[PBEsol] PtCdAg2 (P-6m2): calculated Eg = 0.00 eV